Calculated properties

* C14H15FeNO2 [P21, no. 4], Fe-57 Moessbauer spectrometry: r²SCAN+rVV10 Fe Mössbauer shift δ (w.r.t. alpha-Fe) 0.40 mm/s, Fe Mössbauer ΔEQ 1.89 mm/s, principal component of the electric field gradient at the iron site 11.3 ×10²¹ V/m², ηQ(Fe) 0.11